formula & space group & theory & result \\
\hline
Pb$_3$NSb & Pm-3m & r2SCAN & unit cell volume (5 atoms) 131.1 Å³ \\
Fe$_2$(C$_2$O$_4$)(HPO$_4$)$_2$·2H$_2$O & P-1 & r²SCAN+U+rVV10 & unit cell volume 263.4 Å³; number of atoms in the cell 26; volume per atom 10.13 Å³ \\
Ni$_3$Zn & Pm-3m & SevenNet-l3i5 (machine-learned potential) & unit cell volume 45.51 Å³; number of formula units Z 1 \\
La2O3 & R-3c & PBEsol & unit cell volume (hexagonal axes) 513.4 Å³; number of atoms in the cell 30; volume per atom 17.11 Å³ \\
HfSnSe2S & Pmn21 & HSE06+D3 & unit cell volume (20 atoms) 487.2 Å³ \\
Ca2NiCu & Fm-3m & r2SCAN & unit cell volume (Z = 4) 332.0 Å³ \\
TiTaMoCo & F-43m & SevenNet-0 (machine-learned potential) & unit cell volume 241.5 Å³; number of formula units Z 4 \\
ordered InP$_{0.25}$Sb$_{0.75}$ & R3m & r2SCAN & unit cell volume (hexagonal axes) 786.2 Å³; number of atoms in the cell 24 \\
Cu$_5$AgP$_2$ & P4mm & r²SCAN+rVV10 & unit cell volume (80 atoms) 1082 Å³ \\
Ti$_2$TaCo$_6$Pt$_3$ & Pmm2 & EAM (force field) & unit cell volume (Z = 1) 161.5 Å³; volume per atom 13.46 Å³ \\
Sc$_2$CoAu & P4/mmm & r2SCAN & unit cell volume (4 atoms) 70.08 Å³ \\
BeGaReO$_6$ & P2$_1$ & r²SCAN+rVV10 & unit cell volume (Z = 2) 231.5 Å³ \\
RuPt8Ga7Sn8 & F-43m & r2SCAN & unit cell volume (96 atoms) 1905 Å³ \\
Ba$_3$CrU$_2$S$_9$ & P-3m1 & r²SCAN+rVV10 & unit cell volume 381.0 Å³; number of formula units Z 1 \\
Li2F & P-3m1 & AM05 & unit cell volume (3 atoms) 36.90 Å³ \\
HgZnGaP$_2$ & P2/m & PBE & unit cell volume 97.26 Å³; number of atoms in the cell 5; volume per atom 19.45 Å³ \\
GaB$_3$N$_4$ & P-43m & r2SCAN & unit cell volume 57.45 Å³; number of atoms in the cell 8 \\
Cs2La3YCl14 & Cmcm & r2SCAN & unit cell volume 2397 Å³; number of atoms in the cell 80; volume per atom 29.96 Å³ \\
Ti$_4$Ni$_2$As$_3$ & Amm2 & r2SCAN & unit cell volume 258.7 Å³; number of atoms in the cell 18 \\
half-Heusler NiMnSb & - & PBE & unit cell volume 210.8 Å³; number of formula units Z 4 \\
Ti2Mn3Co & R-3m & r2SCAN & unit cell volume (hexagonal axes, 18 atoms) 254.5 Å³ \\
Zr2TiN3 & P-3m1 & PBEsol & unit cell volume 65.83 Å³; number of formula units Z 1 \\
GaAl$_2$As$_3$ & P3m1 & GFN1-xTB (tight binding) & unit cell volume (Z = 2) 269.2 Å³ \\
NiTiTe$_2$ & P-3m1 & r2SCAN & unit cell volume (4 atoms) 82.64 Å³ \\